crystal, space group, functional, result
monoclinic Ba4PdSeBr2, P2/m, r²SCAN+rVV10, energy above the convex hull 44 meV per atom; cohesive energy of the solid 4.05 eV/atom; density of states at the Fermi level 0.53 per eV per atom; bare Sommerfeld coefficient 10.00 mJ/(mol K²); volumetric mass density 5.08 g/cc
cubic Sc6Ga2ON, Fm-3m, r2SCAN meta-GGA, energy above the convex hull 0.0 meV per atom; cohesive energy of the solid 5.22 eV/atom; density of states at the Fermi level 0.53 per eV per atom; bare Sommerfeld coefficient 12.5 mJ/(mol K²); volumetric mass density 4.42 g/cc
monoclinic Ca2RhGe2, C2/m, r2SCAN meta-GGA, energy above the convex hull 9 meV per atom; cohesive energy of the solid 4.27 eV/atom; density of states at the Fermi level 0.38 per eV per atom; bare Sommerfeld coefficient 4.45 mJ/(mol K²); volumetric mass density 5.07 g/cc
In4Se, I4/m, r²SCAN+rVV10, energy above the convex hull 115 meV per atom; cohesive energy of the solid 2.80 eV/atom; density of states at the Fermi level 0.38 per eV per atom; bare Sommerfeld coefficient 4.45 mJ/(mol K²); volumetric mass density 7.03 g/cc
rhombohedral BaLa3, R-3m, r2SCAN meta-GGA, energy above the convex hull 81 meV per atom; cohesive energy of the solid 3.38 eV/atom; density of states at the Fermi level 1.21 per eV per atom; bare Sommerfeld coefficient 11.36 mJ/(mol K²); volumetric mass density 5.38 g/cc
cubic AuZnAl, F-43m, r2SCAN meta-GGA, energy above the convex hull 36 meV per atom; cohesive energy of the solid 3.14 eV/atom; density of states at the Fermi level 0.33 per eV per atom; bare Sommerfeld coefficient 2.34 mJ/(mol K²); volumetric mass density 8.85 g/cc; heat of formation with spin-orbit effects included -0.341 eV/atom
orthorhombic CaLa3Mg4, Pmmm, r2SCAN meta-GGA, energy above the convex hull 12 meV per atom; cohesive energy of the solid 2.70 eV/atom; density of states at the Fermi level 0.86 per eV per atom; bare Sommerfeld coefficient 16.32 mJ/(mol K²); volumetric mass density 3.64 g/cc
monoclinic Sc6P2Se3S, C2/m, r2SCAN meta-GGA, energy above the convex hull 15 meV per atom; cohesive energy of the solid 5.35 eV/atom; density of states at the Fermi level 0.39 per eV per atom; bare Sommerfeld coefficient 11.2 mJ/(mol K²); volumetric mass density 4.28 g/cc
orthorhombic Ag2V3SbS6, Amm2, r2SCAN meta-GGA, energy above the convex hull 57 meV per atom; cohesive energy of the solid 4.13 eV/atom; density of states at the Fermi level 0.55 per eV per atom; bare Sommerfeld coefficient 15.6 mJ/(mol K²); volumetric mass density 5.32 g/cc; heat of formation with spin-orbit effects included -0.791 eV/atom
double perovskite Ba2NiOsO6, -, r2SCAN meta-GGA, energy above the convex hull 0.0 meV per atom; cohesive energy of the solid 5.45 eV/atom; density of states at the Fermi level 0.62 per eV per atom; bare Sommerfeld coefficient 14.6 mJ/(mol K²); volumetric mass density 7.93 g/cc; heat of formation with spin-orbit effects included -2.068 eV/atom
orthorhombic NiPd5Au6, Immm, r2SCAN meta-GGA, energy above the convex hull 42 meV per atom; cohesive energy of the solid 3.87 eV/atom; density of states at the Fermi level 0.48 per eV per atom; bare Sommerfeld coefficient 13.6 mJ/(mol K²); volumetric mass density 15.41 g/cc; heat of formation with spin-orbit effects included -0.070 eV/atom
RuRh2Pt2, Immm, r2SCAN meta-GGA, energy above the convex hull 27 meV per atom; cohesive energy of the solid 5.72 eV/atom; density of states at the Fermi level 1.23 per eV per atom; bare Sommerfeld coefficient 14.50 mJ/(mol K²); volumetric mass density 16.19 g/cc; heat of formation with spin-orbit effects included -0.013 eV/atom
Nb6C5, P3112, r2SCAN meta-GGA, energy above the convex hull 0.0 meV per atom; cohesive energy of the solid 7.67 eV/atom; density of states at the Fermi level 0.32 per eV per atom; bare Sommerfeld coefficient 8.2 mJ/(mol K²); volumetric mass density 7.62 g/cc
Y2GaGe, Amm2, r2SCAN meta-GGA, energy above the convex hull 0.0 meV per atom; cohesive energy of the solid 4.66 eV/atom; density of states at the Fermi level 0.35 per eV per atom; bare Sommerfeld coefficient 3.28 mJ/(mol K²); volumetric mass density 5.73 g/cc
rhombohedral Ti3V3Sn2, R32, r2SCAN meta-GGA, energy above the convex hull 102 meV per atom; cohesive energy of the solid 4.55 eV/atom; density of states at the Fermi level 0.86 per eV per atom; bare Sommerfeld coefficient 16.16 mJ/(mol K²); volumetric mass density 6.55 g/cc; heat of formation with spin-orbit effects included -0.224 eV/atom
tetragonal Sc10C3Bi4, I4/mmm, r2SCAN meta-GGA, energy above the convex hull 0.0 meV per atom; cohesive energy of the solid 5.04 eV/atom; density of states at the Fermi level 0.69 per eV per atom; bare Sommerfeld coefficient 27.5 mJ/(mol K²); volumetric mass density 6.40 g/cc; heat of formation with spin-orbit effects included -0.768 eV/atom
tetragonal CrRuIr2, P4/mmm, r2SCAN meta-GGA, energy above the convex hull 21 meV per atom; cohesive energy of the solid 6.17 eV/atom; density of states at the Fermi level 0.71 per eV per atom; bare Sommerfeld coefficient 6.68 mJ/(mol K²); volumetric mass density 16.3 g/cc; heat of formation with spin-orbit effects included -0.170 eV/atom
tetragonal BaPt2In2, P4/nmm, r2SCAN meta-GGA, energy above the convex hull 0.0 meV per atom; cohesive energy of the solid 4.43 eV/atom; density of states at the Fermi level 0.54 per eV per atom; bare Sommerfeld coefficient 6.40 mJ/(mol K²); volumetric mass density 10.24 g/cc; heat of formation with spin-orbit effects included -0.760 eV/atom
orthorhombic CaIr2In3, Cmcm, r2SCAN meta-GGA, energy above the convex hull 51 meV per atom; cohesive energy of the solid 4.32 eV/atom; density of states at the Fermi level 0.53 per eV per atom; bare Sommerfeld coefficient 7.50 mJ/(mol K²); volumetric mass density 10.07 g/cc; heat of formation with spin-orbit effects included -0.389 eV/atom
orthorhombic Hf6NbRh5, Immm, r2SCAN meta-GGA, energy above the convex hull 30 meV per atom; cohesive energy of the solid 6.75 eV/atom; density of states at the Fermi level 0.64 per eV per atom; bare Sommerfeld coefficient 18.2 mJ/(mol K²); volumetric mass density 13.32 g/cc; heat of formation with spin-orbit effects included -0.771 eV/atom
orthorhombic ZrNiZn4, Pmma, r2SCAN meta-GGA, energy above the convex hull 25 meV per atom; cohesive energy of the solid 2.99 eV/atom; density of states at the Fermi level 0.47 per eV per atom; bare Sommerfeld coefficient 6.60 mJ/(mol K²); volumetric mass density 7.68 g/cc
tetragonal ScTiRh, P4/nmm, r2SCAN meta-GGA, energy above the convex hull 80 meV per atom; cohesive energy of the solid 5.35 eV/atom; density of states at the Fermi level 0.54 per eV per atom; bare Sommerfeld coefficient 3.84 mJ/(mol K²); volumetric mass density 6.33 g/cc
tetragonal HfNb2Si2, P4/mbm, r2SCAN meta-GGA, energy above the convex hull 10 meV per atom; cohesive energy of the solid 6.52 eV/atom; density of states at the Fermi level 0.21 per eV per atom; bare Sommerfeld coefficient 2.45 mJ/(mol K²); volumetric mass density 8.51 g/cc; heat of formation with spin-orbit effects included -0.806 eV/atom
monoclinic Ca2Rh2Ge, C2/c, r2SCAN meta-GGA, energy above the convex hull 0.0 meV per atom; cohesive energy of the solid 4.49 eV/atom; density of states at the Fermi level 0.42 per eV per atom; bare Sommerfeld coefficient 4.95 mJ/(mol K²); volumetric mass density 5.81 g/cc
Ti3PdPt2Zn2Al, Amm2, r2SCAN meta-GGA, energy above the convex hull 1 meV per atom; cohesive energy of the solid 4.77 eV/atom; density of states at the Fermi level 0.34 per eV per atom; bare Sommerfeld coefficient 7.20 mJ/(mol K²); volumetric mass density 9.77 g/cc; heat of formation with spin-orbit effects included -0.765 eV/atom
Bi4Pd6O19, I23, r2SCAN meta-GGA, energy above the convex hull 78 meV per atom; cohesive energy of the solid 3.73 eV/atom; density of states at the Fermi level 0.49 per eV per atom; bare Sommerfeld coefficient 33.3 mJ/(mol K²); volumetric mass density 8.44 g/cc; heat of formation with spin-orbit effects included -0.641 eV/atom
LaY3Mg2, P4/mmm, r2SCAN meta-GGA, energy above the convex hull 28 meV per atom; cohesive energy of the solid 3.34 eV/atom; density of states at the Fermi level 1.01 per eV per atom; bare Sommerfeld coefficient 14.28 mJ/(mol K²); volumetric mass density 4.14 g/cc
orthorhombic La3P2Se, Immm, r²SCAN+rVV10, energy above the convex hull 0.0 meV per atom; cohesive energy of the solid 5.79 eV/atom; density of states at the Fermi level 0.30 per eV per atom; bare Sommerfeld coefficient 4.26 mJ/(mol K²); volumetric mass density 5.56 g/cc
orthorhombic LaSnS3, Pnma, r2SCAN meta-GGA, energy above the convex hull 92 meV per atom; cohesive energy of the solid 4.64 eV/atom; density of states at the Fermi level 0.30 per eV per atom; bare Sommerfeld coefficient 3.60 mJ/(mol K²); volumetric mass density 5.16 g/cc; heat of formation with spin-orbit effects included -1.429 eV/atom
orthorhombic NiPd6Al2, Fmmm, r2SCAN meta-GGA, energy above the convex hull 10 meV per atom; cohesive energy of the solid 4.62 eV/atom; density of states at the Fermi level 0.42 per eV per atom; bare Sommerfeld coefficient 8.91 mJ/(mol K²); volumetric mass density 9.86 g/cc
monoclinic PdUS4, P2/m, r²SCAN+rVV10, energy above the convex hull 149 meV per atom; cohesive energy of the solid 4.73 eV/atom; density of states at the Fermi level 0.45 per eV per atom; bare Sommerfeld coefficient 6.30 mJ/(mol K²); volumetric mass density 6.00 g/cc
orthorhombic La3SiTe2, Fddd, r²SCAN+rVV10, energy above the convex hull 0.0 meV per atom; cohesive energy of the solid 5.33 eV/atom; density of states at the Fermi level 0.38 per eV per atom; bare Sommerfeld coefficient 5.34 mJ/(mol K²); volumetric mass density 5.91 g/cc; heat of formation with spin-orbit effects included -1.573 eV/atom